Computed values

When Ta3Zn3N (space group No. 227) is calculated with r²SCAN, the interband ε2 (3 eV) is 14 and the interband ε2 (5 eV) is 14.
We ran HSE06 on C8H13NO6 (space group No. 4) and found that its calculated band gap is 4.34 eV.